Computed values

triclinic NbCu₃BaO₅ (space group P1); DFT (r2SCAN); conventional cell volume (60 atoms) 849.0 Å³
orthorhombic GaWSi (space group Pbcm); DFT (r2SCAN); conventional cell volume (24 atoms) 379.9 Å³
tetragonal InBa₅ (space group P4/mmm); PET-OMat-S (machine-learned potential); conventional cell volume (6 atoms) 336.5 Å³
rock-salt HfN (space group Fm3̄m); rev-vdW-DF2; conventional cell volume (Z = 4) 92.06 Å³
rhombohedral Al₃V₃Hf₂Sc (space group R3̄m); DFT (r2SCAN); conventional cell volume (hexagonal axes) 934.7 Å³; number of formula units Z 6; volume per atom 17.31 Å³
orthorhombic MoTi₅ (space group Cmmm); DFT-PBEsol; conventional cell volume (12 atoms) 196.0 Å³; volume per atom 16.33 Å³
monoclinic Al₃Sc₂YN₆ (space group C2/m); PET-OMAD-S (machine-learned potential); conventional cell volume 250.0 Å³; number of atoms in the cell 24; volume per atom 10.42 Å³
hexagonal VWSb₂ (space group P6̄m2); rSCAN; conventional cell volume (4 atoms) 77.54 Å³
rhombohedral Sn₈Ca₃Ba (space group R32); hybrid DFT (HSE06); conventional cell volume (hexagonal axes, 36 atoms) 1205 Å³; volume per atom 33.48 Å³
Mn2Ru3 (space group Immm); DFT-PBE (remark: not the ground state); conventional cell volume (10 atoms) 130.1 Å³; volume per atom 13.01 Å³
cubic MnTi₃Co₄ (space group Im3̄m); PET-OMat-S (machine-learned potential); conventional cell volume (Z = 2) 206.3 Å³
HfZrO4 (space group P-4m2); DFT-PBEsol; conventional cell volume (6 atoms) 65.80 Å³; volume per atom 10.97 Å³
honeycomb IrNa₂O₃; optB88-vdW; conventional cell volume (24 atoms) 274.8 Å³
tetragonal BeCdTe₂ (space group P4̄m2); r2SCAN+rVV10; conventional cell volume 112.2 Å³; number of formula units Z 1
TiIr2Ga (space group I4/mmm); PET-MAD-S 1.6 (machine-learned potential); conventional cell volume (8 atoms) 115.0 Å³
Cs3RbBr3I (space group Amm2); DFT (r2SCAN); conventional cell volume 791.7 Å³; number of formula units Z 2
monoclinic AgGe₂AsP₂ (space group Cc); DFT (r2SCAN); conventional cell volume 522.4 Å³; number of atoms in the cell 24
monoclinic BiCs₃F (space group P2₁/c); r2SCAN+rVV10; conventional cell volume 830.8 Å³; number of formula units Z 4
orthorhombic Rh₃Sr₃P₂ (space group Pnma); DFT (r2SCAN); conventional cell volume 676.8 Å³; number of formula units Z 4
Zn3MnSe4 (space group P-43m); r2SCAN+rVV10; conventional cell volume 184.5 Å³; number of formula units Z 1
L12-ordered CuPt₃; EAM (force field); conventional cell volume 55.66 Å³; number of formula units Z 1
KScPb2O6 (space group Amm2); PET-OMat-S (machine-learned potential); conventional cell volume 319.6 Å³; number of formula units Z 2; volume per atom 15.98 Å³
monoclinic Zn₅Ta₃Ba (space group P2/c); DFT (r2SCAN); conventional cell volume 1404 Å³; number of atoms in the cell 72; volume per atom 19.50 Å³
monoclinic ZrGaLaO₅ (space group C2/c); DFT (r2SCAN); conventional cell volume 448.0 Å³; number of formula units Z 4